First-principles data

formula  space group  case  method  remark  result
LaSeF  P6_3/mmc, #194  holes  r2SCAN + spin-orbit coupling  -  thermoelectric power (TEP) at 300 K with doping of 1e+18 per cubic centimetre 520 μV K⁻¹; thermoelectric power (TEP) at 300 K with doping of 1e+19 per cubic centimetre 325 μV K⁻¹; thermoelectric power (TEP) at 300 K with doping of 1e+20 per cubic centimetre 147 μV K⁻¹; thermoelectric power (TEP) at 300 K with doping of 1e+21 per cubic centimetre 43 μV K⁻¹
Rb2Be2Si2O7  Pnn2, #34  holes  HSE06 + spin-orbit coupling  -  thermoelectric power (TEP) at 300 K with doping of 1e+18 per cubic centimetre 665 μV K⁻¹; thermoelectric power (TEP) at 300 K with doping of 1e+19 per cubic centimetre 468 μV K⁻¹; thermoelectric power (TEP) at 300 K with doping of 1e+20 per cubic centimetre 274 μV K⁻¹; thermoelectric power (TEP) at 300 K with doping of 1e+21 per cubic centimetre 115 μV K⁻¹
PbBAsO5  P31  electrons  r2SCAN + spin-orbit coupling  -  thermoelectric power (TEP) at 300 K with doping of 1e+18 per cubic centimetre -585 μV K⁻¹; thermoelectric power (TEP) at 300 K with doping of 1e+19 per cubic centimetre -388 μV K⁻¹; thermoelectric power (TEP) at 300 K with doping of 1e+20 per cubic centimetre -198 μV K⁻¹; thermoelectric power (TEP) at 300 K with doping of 1e+21 per cubic centimetre -50 μV K⁻¹
Ba3Te2Se  Immm  electrons  HSE06 + spin-orbit coupling  -  thermoelectric power (TEP) at 300 K with doping of 1e+18 per cubic centimetre -489 μV K⁻¹; thermoelectric power (TEP) at 300 K with doping of 1e+19 per cubic centimetre -294 μV K⁻¹; thermoelectric power (TEP) at 300 K with doping of 1e+20 per cubic centimetre -120 μV K⁻¹; thermoelectric power (TEP) at 300 K with doping of 1e+21 per cubic centimetre -30 μV K⁻¹
BaZnS2  Pnma, #62  holes  r2SCAN + spin-orbit coupling  -  thermoelectric power (TEP) at 300 K with doping of 1e+18 per cubic centimetre 526 μV K⁻¹; thermoelectric power (TEP) at 300 K with doping of 1e+19 per cubic centimetre 330 μV K⁻¹; thermoelectric power (TEP) at 300 K with doping of 1e+20 per cubic centimetre 152 μV K⁻¹; thermoelectric power (TEP) at 300 K with doping of 1e+21 per cubic centimetre 40 μV K⁻¹
In2SeS2  I4_1md, #109  electrons  r2SCAN + spin-orbit coupling  -  thermoelectric power (TEP) at 300 K with doping of 1e+18 per cubic centimetre -332 μV K⁻¹; thermoelectric power (TEP) at 300 K with doping of 1e+19 per cubic centimetre -150 μV K⁻¹; thermoelectric power (TEP) at 300 K with doping of 1e+20 per cubic centimetre -42 μV K⁻¹
CaCu2O2  I41/amd  holes  r2SCAN + spin-orbit coupling  -  thermoelectric power (TEP) at 300 K with doping of 1e+18 per cubic centimetre 630 μV K⁻¹; thermoelectric power (TEP) at 300 K with doping of 1e+19 per cubic centimetre 433 μV K⁻¹; thermoelectric power (TEP) at 300 K with doping of 1e+20 per cubic centimetre 241 μV K⁻¹; thermoelectric power (TEP) at 300 K with doping of 1e+21 per cubic centimetre 87 μV K⁻¹
hexagonal BaTiO3  P6_3/mmc, #194  holes  HSE06 + spin-orbit coupling  -  thermoelectric power (TEP) at 300 K with doping of 1e+18 per cubic centimetre 619 μV K⁻¹; thermoelectric power (TEP) at 300 K with doping of 1e+19 per cubic centimetre 422 μV K⁻¹; thermoelectric power (TEP) at 300 K with doping of 1e+20 per cubic centimetre 229 μV K⁻¹; thermoelectric power (TEP) at 300 K with doping of 1e+21 per cubic centimetre 97 μV K⁻¹
Na2TiOS2  P2_1/c, #14  electrons  r2SCAN + spin-orbit coupling  The electrons are so heavy that they may hop rather than move in bands, which the calculation assumes  thermoelectric power (TEP) at 300 K with doping of 1e+18 per cubic centimetre -772 μV K⁻¹; thermoelectric power (TEP) at 300 K with doping of 1e+19 per cubic centimetre -573 μV K⁻¹; thermoelectric power (TEP) at 300 K with doping of 1e+20 per cubic centimetre -375 μV K⁻¹; thermoelectric power (TEP) at 300 K with doping of 1e+21 per cubic centimetre -181 μV K⁻¹
delta-Al(OH)3  -  electrons  r2SCAN + spin-orbit coupling  -  thermoelectric power (TEP) at 300 K with doping of 1e+18 per cubic centimetre -385 μV K⁻¹; thermoelectric power (TEP) at 300 K with doping of 1e+19 per cubic centimetre -196 μV K⁻¹; thermoelectric power (TEP) at 300 K with doping of 1e+20 per cubic centimetre -60 μV K⁻¹
AgTaO(SeO3)2  Cmcm  holes  HSE06 + spin-orbit coupling  The holes are so heavy that they may hop rather than move in bands, which the calculation assumes  thermoelectric power (TEP) at 300 K with doping of 1e+18 per cubic centimetre 769 μV K⁻¹; thermoelectric power (TEP) at 300 K with doping of 1e+19 per cubic centimetre 571 μV K⁻¹; thermoelectric power (TEP) at 300 K with doping of 1e+20 per cubic centimetre 373 μV K⁻¹; thermoelectric power (TEP) at 300 K with doping of 1e+21 per cubic centimetre 176 μV K⁻¹
RhSi3P3  P21  electrons  HSE06 + spin-orbit coupling  -  thermoelectric power (TEP) at 300 K with doping of 1e+18 per cubic centimetre -562 μV K⁻¹; thermoelectric power (TEP) at 300 K with doping of 1e+19 per cubic centimetre -366 μV K⁻¹; thermoelectric power (TEP) at 300 K with doping of 1e+20 per cubic centimetre -184 μV K⁻¹; thermoelectric power (TEP) at 300 K with doping of 1e+21 per cubic centimetre -57 μV K⁻¹